Calculated properties

We ran r2SCAN on AlGa3P2As2 (R3m, #160) (under biaxial strain of +3% in the (11-20) plane) and found that its volume per atom is 23 A^3/atom.
We ran r2SCAN on ZnPdIrHf (F-43m, #216) and found that its real part ε_1 of the complex permittivity for 633 nm light is -3.0 and its imaginary part of the dielectric constant at a wavelength of 633 nm is 11.
When Sn4AgPd3Ca2 (P-4m2, #115) is calculated with r2SCAN, the PDOS(E_F) of calcium 3d orbitals per eV per atom of Ca is 0.37, the PDOS(E_F) of palladium 4d orbitals per eV per atom of Pd is 0.23, the PDOS(E_F) of silver 4d orbitals per eV per atom of Ag is 0.084, the PDOS(E_F) of tin 5s orbitals per eV per atom of Sn is 0.055 and the PDOS(E_F) of tin 5p orbitals per eV per atom of Sn is 0.53.
We ran r²SCAN+U+rVV10 on Rb6Mn3Cl14 (P3) and found that its energy above the convex hull is 60 meV per atom and its density ρ is 2.68 g/cm3.
When Zn2CoNi (C2/m) is calculated with PBEsol, the net magnetic moment μ is 0.3 μ_B/atom.
We ran r2SCAN on Nb5SiB2 T2 phase and found that its silicon electric field gradient (V_zz) is 1.24 ×10²¹ V/m², its η_Q(Si) is 0.00, its boron electric field gradient (V_zz) is 0.58 ×10²¹ V/m², its η_Q(B) is 0.28, its B quadrupolar coupling constant C_Q (absolute value) is 0.566 MHz and its maximum boron nuclear quadrupole resonance (NQR) frequency is 0.287 MHz.
We ran r2SCAN on Zn4AuMg5 (P4/mmm, #123) and found that its DOS at the Fermi level (SOC included) is 0.29 per eV per atom.
When CuAgBaF6 (P312, #149) is calculated with r2SCAN, the shear modulus G is 14.2 GPa, the Young's modulus (Y) is 39.1 GPa, the Poisson coefficient is 0.38, the density ρ is 4.69 g/cm3, the bulk modulus under hydrostatic loading is 51.6 GPa and the universal anisotropic index is 2.0.